DFT results

Q: What does r2SCAN give for NiSrGe₂ [Cmcm]?
A: The superconducting gap parameter Δ is 0.11 meV, the relative spread of the superconducting gap is 89 %, the London length λ_L is 53 nm, the superconducting coherence length is 680 nm, the electronic specific heat coefficient γ including electron-phonon enhancement is 7.4 mJ/(K² mol of formula units) and the Fermi-level density of states g(E_F) summed over spin is 0.54 per eV per atom.

Q: What does r2SCAN give for Sc₅GeS₄ [I4/m]?
A: The superconducting gap parameter Δ is 0.068 meV, the London length λ_L is 49 nm, the superconducting coherence length is 1400 nm, the electronic specific heat coefficient γ including electron-phonon enhancement is 14 mJ/(K² mol of formula units), the Fermi-level density of states g(E_F) summed over spin is 0.43 per eV per atom and the plasma energy ħω_p is 4.8 eV.

Q: What does r2SCAN give for SrAu5 [P6/mmm]?
A: The superconducting gap parameter Δ is 0.068 meV, the London length λ_L is 39 nm, the superconducting coherence length is 2000 nm, the electronic specific heat coefficient γ including electron-phonon enhancement is 7.0 mJ/(K² mol of formula units), the Fermi-level density of states g(E_F) summed over spin is 0.33 per eV per atom and the plasma energy ħω_p is 6.2 eV.

Task: estimate the r2SCAN result for NiYGe [Pnma].
Answer: superconducting gap parameter Δ 0.073 meV, London length λ_L 65 nm, superconducting coherence length 810 nm, electronic specific heat coefficient γ including electron-phonon enhancement 5.5 mJ/(K² mol of formula units), Fermi-level density of states g(E_F) summed over spin 0.54 per eV per atom and plasma energy ħω_p 3.6 eV

Task: estimate the PBEsol+SOC result for GaCuPt₆ [Fm-3m].
Answer: superconducting gap parameter Δ 0.31 meV, relative spread of the superconducting gap 39 %, London length λ_L 61 nm, superconducting coherence length 120 nm, electronic specific heat coefficient γ including electron-phonon enhancement 35 mJ/(K² mol of formula units) and Fermi-level density of states g(E_F) summed over spin 1.14 per eV per atom

Q: What does r2SCAN give for RuNb₃ [Pm-3n]?
A: The superconducting gap parameter Δ is 0.30 meV, the relative spread of the superconducting gap is 29 %, the London length λ_L is 51 nm, the superconducting coherence length is 190 nm, the electronic specific heat coefficient γ including electron-phonon enhancement is 12 mJ/(K² mol of formula units) and the Fermi-level density of states g(E_F) summed over spin is 0.81 per eV per atom.

Task: estimate the r2SCAN result for SrLaRu2Ge2 [P4mm].
Answer: superconducting gap parameter Δ 0.034 meV, London length λ_L 92 nm, superconducting coherence length 1200 nm, electronic specific heat coefficient γ including electron-phonon enhancement 14 mJ/(K² mol of formula units), Fermi-level density of states g(E_F) summed over spin 0.73 per eV per atom and plasma energy ħω_p 2.5 eV

Task: estimate the PBEsol+SOC result for RuZr₆Sb₂ [P-62m].
Answer: superconducting gap parameter Δ 0.93 meV, relative spread of the superconducting gap 44 %, London length λ_L 88 nm, superconducting coherence length 31 nm, electronic specific heat coefficient γ including electron-phonon enhancement 45 mJ/(K² mol of formula units) and Fermi-level density of states g(E_F) summed over spin 1.17 per eV per atom

Task: estimate the PBEsol+SOC result for Rh6SnSb [Fm-3m].
Answer: superconducting gap parameter Δ 0.058 meV, London length λ_L 61 nm, superconducting coherence length 710 nm, electronic specific heat coefficient γ including electron-phonon enhancement 29 mJ/(K² mol of formula units), Fermi-level density of states g(E_F) summed over spin 1.07 per eV per atom and plasma energy ħω_p 3.8 eV

Task: estimate the r2SCAN result for Mo₃B [Cmcm].
Answer: superconducting gap parameter Δ 1.5 meV, relative spread of the superconducting gap 33 %, London length λ_L 61 nm, superconducting coherence length 29 nm, electronic specific heat coefficient γ including electron-phonon enhancement 11 mJ/(K² mol of formula units) and Fermi-level density of states g(E_F) summed over spin 0.63 per eV per atom

Q: What does r2SCAN give for La₄CaTe₅ [I4/mmm]?
A: The superconducting gap parameter Δ is 0.043 meV, the London length λ_L is 61 nm, the superconducting coherence length is 1900 nm, the electronic specific heat coefficient γ including electron-phonon enhancement is 21 mJ/(K² mol of formula units), the Fermi-level density of states g(E_F) summed over spin is 0.61 per eV per atom and the plasma energy ħω_p is 3.9 eV.

Q: What does PBEsol+SOC give for B2 HgCa?
A: The superconducting gap parameter Δ is 0.021 meV, the London length λ_L is 42 nm, the superconducting coherence length is 5000 nm, the electronic specific heat coefficient γ including electron-phonon enhancement is 4.0 mJ/(K² mol of formula units), the Fermi-level density of states g(E_F) summed over spin is 0.61 per eV per atom and the plasma energy ħω_p is 5.6 eV.

Q: What does r2SCAN give for Y2Pd2In [P4/mbm]?
A: The superconducting gap parameter Δ is 0.024 meV, the London length λ_L is 65 nm, the superconducting coherence length is 2900 nm, the electronic specific heat coefficient γ including electron-phonon enhancement is 8.5 mJ/(K² mol of formula units), the Fermi-level density of states g(E_F) summed over spin is 0.52 per eV per atom and the plasma energy ħω_p is 3.6 eV.

Task: estimate the PBEsol+SOC result for Al₄Pt₃IrLa₂ [P-4m2].
Answer: superconducting gap parameter Δ 0.18 meV, relative spread of the superconducting gap 30 %, London length λ_L 70 nm, superconducting coherence length 290 nm, electronic specific heat coefficient γ including electron-phonon enhancement 22 mJ/(K² mol of formula units) and Fermi-level density of states g(E_F) summed over spin 0.60 per eV per atom

Task: estimate the r2SCAN result for Zr4Pd2N [Fd-3m].
Answer: superconducting gap parameter Δ 0.18 meV, relative spread of the superconducting gap 24 %, London length λ_L 120 nm, superconducting coherence length 160 nm, electronic specific heat coefficient γ including electron-phonon enhancement 16 mJ/(K² mol of formula units) and Fermi-level density of states g(E_F) summed over spin 0.63 per eV per atom

Task: estimate the PBEsol+SOC result for GaHf₂N [P6₃/mmc].
Answer: superconducting gap parameter Δ 0.017 meV, London length λ_L 58 nm, superconducting coherence length 4900 nm, electronic specific heat coefficient γ including electron-phonon enhancement 3.9 mJ/(K² mol of formula units), Fermi-level density of states g(E_F) summed over spin 0.31 per eV per atom and plasma energy ħω_p 4.0 eV

Q: What does r2SCAN give for Sn₂AuIr [P-3m1]?
A: The superconducting gap parameter Δ is 0.090 meV, the London length λ_L is 37 nm, the superconducting coherence length is 1500 nm, the electronic specific heat coefficient γ including electron-phonon enhancement is 5.4 mJ/(K² mol of formula units), the Fermi-level density of states g(E_F) summed over spin is 0.38 per eV per atom and the plasma energy ħω_p is 6.5 eV.

Q: What does r2SCAN give for Ga₃Zr₂ [Fdd2]?
A: The superconducting gap parameter Δ is 0.021 meV, the London length λ_L is 69 nm, the superconducting coherence length is 3100 nm, the electronic specific heat coefficient γ including electron-phonon enhancement is 7.1 mJ/(K² mol of formula units), the Fermi-level density of states g(E_F) summed over spin is 0.44 per eV per atom and the plasma energy ħω_p is 3.3 eV.

Q: What does PBEsol+SOC give for Ti2MnPt [P4/mmm]?
A: The superconducting gap parameter Δ is 0.18 meV, the relative spread of the superconducting gap is 53 %, the London length λ_L is 58 nm, the superconducting coherence length is 280 nm, the electronic specific heat coefficient γ including electron-phonon enhancement is 9.5 mJ/(K² mol of formula units) and the Fermi-level density of states g(E_F) summed over spin is 0.66 per eV per atom.

Q: What does PBEsol+SOC give for 1T-silicon ditelluride?
A: The superconducting gap parameter Δ is 0.49 meV, the relative spread of the superconducting gap is 29 %, the London length λ_L is 69 nm, the superconducting coherence length is 140 nm, the electronic specific heat coefficient γ including electron-phonon enhancement is 5.7 mJ/(K² mol of formula units) and the Fermi-level density of states g(E_F) summed over spin is 0.45 per eV per atom.

Task: estimate the PBEsol+SOC result for InTa₂Ti₂ [I4/mmm].
Answer: superconducting gap parameter Δ 0.18 meV, relative spread of the superconducting gap 60 %, London length λ_L 55 nm, superconducting coherence length 280 nm, electronic specific heat coefficient γ including electron-phonon enhancement 17 mJ/(K² mol of formula units) and Fermi-level density of states g(E_F) summed over spin 0.94 per eV per atom